Simulation summary

La$_2$AgGaSe$_5$ (Cmc2$_1$, orthorhombic) | r2SCAN+rVV10 | vibrational entropy S$_{vib}$ at T = 50 K 59.4 J/(mol K) | vibrational entropy S$_{vib}$ at T = 100 K 153.9 J/(mol K) | vibrational entropy S$_{vib}$ at T = 200 K 286.2 J/(mol K) | vibrational entropy S$_{vib}$ at T = 298 K 371.7 J/(mol K) | vibrational entropy S$_{vib}$ at T = 600 K 525.6 J/(mol K) | vibrational entropy S$_{vib}$ at T = 1000 K 639.0 J/(mol K)